orthorhombic Mo2N8Re4V3 (space group Pmn21, orthorhombic)
functional: DFT-r2SCAN
conventional cell volume: 347.5 Å³
number of formula units Z: 2

orthorhombic In5PrPt3 (space group Amm2, orthorhombic)
functional: DFT-r2SCAN
volume of the unit cell (18 atoms): 386.3 Å³

trigonal AlCaHSn (space group P3m1, trigonal)
functional: DFT-r2SCAN
conventional cell volume (4 atoms): 82.61 Å³

tetragonal InIr2Pb (space group P4/mmm, tetragonal)
functional: DFT-PBEsol
conventional cell volume (Z = 1): 70.61 Å³

orthorhombic AsGaInP (space group Pmm2, orthorhombic)
functional: LAK
unit cell volume: 101.3 Å³
number of formula units Z: 1

Ga2SiTe (space group P3m1)
functional: PBE+D4
cell volume (4 atoms): 101.3 Å³
volume per atom: 25.32 Å³

cubic Ca2O6ScTa (space group Fm-3m, cubic)
functional: DFT-PBEsol
volume of the conventional unit cell: 506.6 Å³
number of atoms in the cell: 40

cubic AuNb6Pt (space group Pm-3, cubic)
functional: DFT-PBE
volume of the conventional unit cell: 141.2 Å³
number of formula units Z: 1
volume per atom: 17.65 Å³

CsTiON (space group Pbca)
functional: DFT-r2SCAN
cell volume V (64 atoms): 1242 Å³
volume per atom: 19.41 Å³

trigonal Ba3Bi2MnO9 (space group P-3m1, trigonal)
functional: CHGNet 0.3.0 (machine-learned potential)
unit cell volume: 235.3 Å³
number of atoms in the cell: 15

orthorhombic Ge6LaMn6 (space group Cmmm, orthorhombic)
functional: DFT-r2SCAN
cell volume V (26 atoms): 431.9 Å³

monoclinic Ca3In2N6Np (space group C2/m, monoclinic)
functional: DFT-r2SCAN
conventional cell volume (Z = 2): 328.3 Å³
volume per atom: 13.68 Å³

Au2InBi (space group P-6m2)
functional: DFT-HSE06
unit cell volume: 96.22 Å³
number of atoms in the cell: 4

WNbS3Te (space group P3m1)
functional: r2SCAN+D3(BJ)
unit cell volume: 121.7 Å³
number of formula units Z: 1

cubic Ba4Sb3 (space group I-43d, cubic)
functional: DFT-PBEsol
cell volume: 1116 Å³
number of formula units Z: 4
volume per atom: 39.84 Å³

La2CdGeO6 (space group P4/mmm)
functional: DFT-PBEsol
conventional cell volume: 129.9 Å³
number of atoms in the cell: 10